Formula, Symmetry, Theory, Bulk modulus [GPa]
Sc4Cu3Zn, Pmmm, DFT-r2SCAN, 92